First-principles data

Ca2SiO4 (C2/c, no. 15) by DFT (r2SCAN) → cell volume 377.7 Å³, number of formula units Z 4
Ce2TeH4 (R-3m, no. 166) by mBEEF → cell volume (hexagonal axes, 21 atoms) 332.0 Å³
ε-TiH2 (I4/mmm) by DFT (PBEsol) → cell volume (6 atoms) 41.75 Å³
Sr2CaMgO4 (I-4m2, no. 119) by DFT (r2SCAN) → cell volume 232.7 Å³, number of atoms in the cell 16
BaOs2Si2 (I4/mmm) by DFT (r2SCAN) → cell volume 204.9 Å³, number of atoms in the cell 10, volume per atom 20.49 Å³
Mo4Re2Fe7 (R-3m) by DFT (PBE) → cell volume (hexagonal axes) 496.9 Å³, number of atoms in the cell 39
Fe3O4 (I41/amd, no. 141) by r2SCAN+U → cell volume 306.0 Å³, number of atoms in the cell 28
YScSi2O7 (C2, no. 5) by DFT (r2SCAN) → cell volume (22 atoms) 267.3 Å³
NbS2Cl2 (C2/m, no. 12) by HSE06+D3 → cell volume 412.0 Å³, number of atoms in the cell 20
ordered LaIn0.5Al0.5 (Fm-3m, no. 225) by DFT (r2SCAN) → cell volume 470.7 Å³, number of atoms in the cell 16
Ca2PtInN (P4/mmm, no. 123) by hybrid DFT (HSE06) → cell volume 98.72 Å³, number of formula units Z 1
SnReS4 (P3m1, no. 156) by rev-vdW-DF2 → cell volume 123.2 Å³, number of formula units Z 1, volume per atom 20.54 Å³
Rb2S5 (P212121, no. 19) by r2SCAN+rVV10 → cell volume 777.6 Å³, number of formula units Z 4
Cs2SiTe3 (C2/m, no. 12) by r2SCAN+rVV10 → cell volume 1046 Å³, number of atoms in the cell 24, volume per atom 43.57 Å³
NbFeGe (Pnma, no. 62) by PET-OMat-S (machine-learned potential) → cell volume 173.3 Å³, number of atoms in the cell 12
CaAuAs (P63/mmc, no. 194) by DFT (PBEsol) → cell volume (Z = 2) 130.9 Å³
Ba2SrZr2SnO9 (Cmmm, no. 65) by rigid-ion Morse (force field) → cell volume (Z = 2) 431.3 Å³
Ti4Al (Imma, no. 74) by DFT (r2SCAN) → cell volume 337.0 Å³, number of formula units Z 4
Y3As2Bi (P-3m1, no. 164) by HISS → cell volume 159.9 Å³, number of atoms in the cell 6
Sr2GeAsSb (P-1, no. 2) by DFT (r2SCAN) → cell volume 320.8 Å³, number of formula units Z 2, volume per atom 32.08 Å³
Ca2IrH5 (I4mm, no. 107) by PET-OMAD-S (machine-learned potential) → cell volume (16 atoms) 181.3 Å³
RhCuAl4 (I422) by optB88-vdW → cell volume (Z = 2) 187.8 Å³, volume per atom 15.65 Å³
GeSi5C5Sn (P3m1, no. 156) by GFN1-xTB (tight binding) → cell volume (Z = 1) 156.5 Å³, volume per atom 13.04 Å³
SnO2 (C2/m) by AM05 → cell volume 265.0 Å³, number of atoms in the cell 18
LaRuGeSi (P21/m, no. 11) by DFT (r2SCAN) → cell volume 157.7 Å³, number of formula units Z 2
Sc2NiC2 (Cmcm) by DFT (r2SCAN) → cell volume (20 atoms) 243.8 Å³
BaCr2As2 (I4/mmm, no. 139) by DFT (PBEsol) → cell volume (Z = 2) 201.6 Å³
Ag2AlGaS4 (I-4, no. 82) by PET-OMAD-S (machine-learned potential) → cell volume 333.1 Å³, number of formula units Z 2
Sm3NiCrO8 (P-1) by PBE+U → cell volume (Z = 2) 339.8 Å³
SiW (P4/nmm, no. 129) by optB88-vdW → cell volume 57.44 Å³, number of atoms in the cell 4, volume per atom 14.36 Å³
Al2BN3 (P3m1, no. 156) by DFT (PBEsol) → cell volume 108.5 Å³, number of atoms in the cell 12
Mo2Co5NiAl4 (I4/mmm, no. 139) by EAM (force field) (remark: doubtful: it relaxed to a cell whose proportions differ from the given one's by over 8%) → cell volume (Z = 2) 331.6 Å³, volume per atom 13.82 Å³